ordered Cd<sub>0.5</sub>Mg<sub>0.5</sub>Se<sub>0.5</sub>Te<sub>0.5</sub> [Pmn2<sub>1</sub>], using the HgMgSeTe cell parameters; DFT (PBEsol); hole mass (harmonic mean over directions): 0.480 m_e; shear modulus (Hill average): 14.31 GPa; Young's modulus (Hill average): 38.55 GPa; Poisson's ratio (Hill average): 0.347; longitudinal speed of sound in a polycrystal: 3.604 km/s
Ti<sub>5</sub>In<sub>2</sub>Si<sub>2</sub> [Cmce]; r2SCAN meta-GGA; reflectance (450 nm): 48 %; reflectance (550 nm): 51 %; reflectance (633 nm): 52 %; reflectance (650 nm): 52 %
La<sub>2</sub>CuMnSe<sub>5</sub> [Cmc2<sub>1</sub>]; r2SCAN meta-GGA; site moments (Cu): -0.18 μB; site moments (Mn): 4.21 μB
Ra2CaPuO6 [C2/m]; r2SCAN meta-GGA; energy of formation: -3.1 eV per atom
Rb<sub>2</sub>RhBr<sub>2</sub>Cl<sub>4</sub> [I4/mmm]; r2SCAN+rVV10; magnetisation: 0.048 T; spin polarisation at Fermi level: -100 %
K<sub>2</sub>NaAlF<sub>6</sub> [Fm-3m], 300 K; r2SCAN meta-GGA; median free path (heat carriers): 12 nm; median speed (heat carriers): 2.9 km/s; median lifetime (heat carriers): 4.4 ps
TiTaMn<sub>6</sub> [Pmm2]; r2SCAN meta-GGA; shear modulus: 68 GPa; Young's modulus: 164 GPa
MoPd2Cu [P4/mmm]; r2SCAN meta-GGA; absorption of a small sphere in water (400 to 700 nm): 9.8 μm²/μm³; absorption of a small sphere in water (700 to 1350 nm): 4.1 μm²/μm³
Mg<sub>2</sub>Ag<sub>4</sub>ZnGa<sub>2</sub> [C2/m]; r2SCAN meta-GGA; plasma frequency: 6.45 eV; rms Fermi velocity: 10.3 ×10⁵ m/s; resistivity times mean free path: 13.1 ×10⁻¹⁶ Ω m²; lowest plasma frequency: 6.15 eV; highest plasma frequency: 6.71 eV; resistivity times mean free path along best axis: 11.8 ×10⁻¹⁶ Ω m²
Pt<sub>15</sub>MoS<sub>16</sub> [I-4]; r2SCAN meta-GGA; net moment: 0.0 μB per atom
RhTi<sub>3</sub>Te<sub>6</sub> [R-3]; r2SCAN meta-GGA; states at the Fermi level: 0.55 per eV per atom
NaBaH [P4/nmm]; r2SCAN+rVV10; nearest neighbours (Ba–H): 2.64 Å; nearest neighbours (Na–Na): 3.58 Å
Ta<sub>2</sub>MoGe<sub>2</sub>Si<sub>4</sub> [C2], (001) slab, slab thickness = 19.8 Å; vdW-DF-cx; density of states within about 0.2 eV of the Fermi level: 0.498 states/eV per atom
TlSrPuCl<sub>6</sub> [P-31c]; r2SCAN+rVV10 shifted to the HSE06 gap; refractive index at long wavelengths: 1.67; electronic permittivity: 2.80; refractive index at 589 nm: 1.69; birefringence at long wavelengths: 0.033; birefringence at 589 nm: 0.036; Abbe number: 46
AgGaTeS [I2<sub>1</sub>2<sub>1</sub>2<sub>1</sub>]; r2SCAN meta-GGA; net moment: 0.0 μB per atom
La3BO3N2 [Pnma], N vacancy, site 4c at 0.24 0.25 0.3, in the growth that favours it most; r2SCAN with HSE06 band edges (remark: further charges may be stable); formation energy with Fermi level at valence band top (charge +3): -3.46 eV; formation energy with Fermi level at valence band top (charge +2): -2.15 eV; formation energy with Fermi level at valence band top (charge +1): -0.72 eV
CdSbP [C2]; r2SCAN+rVV10; energy of formation: -0.1 eV per atom
PbTiO<sub>3</sub>/CaSnO<sub>3</sub> heterojunction grown on La<sub>0.5</sub>Y<sub>0.5</sub>GaO<sub>3</sub>(001); a dielectric-dependent hybrid with spin–orbit coupling; hole barrier from the first layer into the second: 2.09 eV; calculated first layer's gap: 2.26 eV; calculated second layer's gap: 5.39 eV
Ni<sub>7</sub>Ge [P-6m2]; r2SCAN meta-GGA (remark: metallic, and in good metals electrons carry most of the heat); bulk over shear modulus: 2.61; longitudinal sound speed: 5.82 km/s; transverse sound speed: 2.93 km/s; mean sound speed: 3.29 km/s; Debye temperature: 443 K; minimum lattice thermal conductivity: 1.3 W/(m K)
CrB-type NiB(111) deposited on tetragonal SrAu<sub>2</sub>O<sub>4</sub>(100); r2SCAN+rVV10 (remark: this method failed a lab check: work of separation); work of separation: 4.14 J/m²
CaPd<sub>2</sub>GaSi [P4/nmm]; r2SCAN meta-GGA; absorption of a small sphere in water (400 to 700 nm): 39 μm²/μm³; absorption of a small sphere in water (700 to 1350 nm): 3.7 μm²/μm³
Ni<sub>2</sub>Au<sub>2</sub>In [Imma]; r2SCAN meta-GGA; interband ε2 (3 eV): 12; interband ε2 (5 eV): 6.0
Heusler TiFe<sub>2</sub>Sn [Fm-3m]; BEEF-vdW; lowest optical phonon at the zone centre (negative if imaginary): 228.3 cm⁻¹
hexagonal Zr<sub>5</sub>Ge<sub>3</sub>(0001) deposited on face-centered cubic Ac(111); r2SCAN+rVV10; work of separation: 2.22 J/m²; shortest distance across: 3.05 Å; contact potential: -0.07 eV